First-principles data

At the evGW0@r²SCAN level, K4Sr4AsPBi2 (I4mm, tetragonal) shows a computed min. direct gap of 1.720 eV.

At the HSE06 level, Cs2ReBr6 (Fm-3m, cubic) shows a computed band gap of 2.71 eV.

According to r²SCAN+rVV10 with HSE06 band edges, hydrogen in an interstitial position in MoSeS (molybdenum sulfoselenide) (P-6m2, hexagonal) has a (+1/0) level relative to the valence band maximum of 0.93 eV and a (+1/0) level's depth below the conduction band minimum of 0.06 eV.

At the HSE06 level, pyrite-type palladium dinitride (Pa-3, cubic) shows a computed band gap of 0.20 eV.

At the r²SCAN+rVV10 level, ordered Ge0.5Si0.5C (R3m, rhombohedral) (at 4.5 GPa) shows a N(E) within ~0.2 eV of E_F of 0.165 states/eV per atom.

At the r2SCAN level, ordered Mg2.5Zn0.5Rh2 (P4/mmm, tetragonal) shows an ε_2^inter(0.5 eV) of 77, an ε_2^inter(0.75 eV) of 34, an ε_2^inter(1 eV) of 25, an ε_2^inter(1.25 eV) of 24, an ε_2^inter(1.5 eV) of 20 and an ε_2^inter(2 eV) of 14.

According to r²SCAN+D3(BJ), Zr2SSeTe2 (P3m1) (+0.5% uniaxial strain along [11-20]) has a lowest optical phonon frequency at Γ (imaginary shown as negative) of 23.70 1/cm.

According to r2SCAN, BaNdMn2O5 (P4/mmm, tetragonal) has a magnetic moment per atom of 1.33 μ_B/atom.

At the r²SCAN+SOC level, FeIrGa (P-62m, hexagonal) shows a m_L(Fe) with spins along the c direction of 0.100 μ_B.

According to r2SCAN, MgTi4(PO4)6 (magnesium titanium phosphate) (R-3, rhombohedral) has a vib. free energy (50 K) of 94 meV per atom, a vib. free energy (100 K) of 93 meV per atom, a vib. free energy (200 K) of 87 meV per atom, a vib. free energy (298 K) of 74 meV per atom, a vib. free energy (600 K) of 5 meV per atom and a vib. free energy (1000 K) of -138 meV per atom.

At the r²SCAN+U level, MnWO3 (R-3, rhombohedral) shows an avg. Bader charge (Mn) of 1.54 e, an avg. Bader charge (W) of 2.45 e and an avg. Bader charge (O) of -1.33 e.

At the r2SCAN level, Mg2HfIn (P4/mmm, tetragonal) shows an avg. Bader charge (Mg) of 1.40 e, an avg. Bader charge (Hf) of -0.64 e and an avg. Bader charge (In) of -2.16 e.

According to r²SCAN+U and HSE06, MnIn2GaO6 (P1, triclinic) (remark: signs depend on the cell's orientation) has a piezoelectric constant d11 of -1.7 pC/N, a piezoelectric constant d12 of 1.8 pC/N, a piezoelectric constant d13 of -1.4 pC/N, a piezoelectric constant d14 of 0.4 pC/N, a piezoelectric constant d15 of -4.2 pC/N and a piezoelectric constant d16 of -1.5 pC/N.

According to r²SCAN+rVV10, a-Ge32Se28Te25Sb15 (remark: a learned potential made the glass) has a vibrational specific heat (harmonic, T = 500 K) of 0.258 J/g·K and a vibrational specific heat (harmonic, T = 600 K) of 0.259 J/g·K.

At the r2SCAN level, Ti9ZnAl2 (P4/mmm, tetragonal) shows a maximum integrated spin magnetization within an atomic sphere of 0.56 μ_B and an energy of the lowest competing magnetic order relative to the lowest altermagnetic order of -3.2 meV per magnetic atom.

At the r²SCAN+rVV10 level, Ag2Ga2TeSe3 (C2, monoclinic) shows a K/G of 3.59, a longitudinal sound velocity of 3.65 km s⁻¹, a sound velocity v_T (shear mode) of 1.64 km s⁻¹, a v_m of 1.85 km s⁻¹, a T_Debye of 187 K and a lower limit of lattice thermal conductivity of 0.44 W/mK.